Simulation summary

[DFT-HSE06] RhNi4Cu4 [I4/mmm] (remark: doubtful: the run may have ended in a false, metastable or unconverged electronic or spin state): total magnetic moment per formula unit = 3.63 μB